Computed values

According to r2SCAN+U, AgCoPO₄ in P-1 has a computed energy band gap of 2.28 eV.

According to PBEsol, the neutral V_Mg defect (next to 1 In and 11 Mg) in Mg₈In in I4/mmm (27-atom simulation cell, Mg-rich chemical potentials) has a ΔEf of 0.94 eV.

According to r²SCAN, NaBiCd₂O₄ in I-4m2 has a volume per atom of 13.6 Å^3/atom.

At the r²SCAN level, Ba₃₂Y₁₅AgO₄₈F₁₆ in Cm shows a volume per atom of 18.6 Å^3/atom.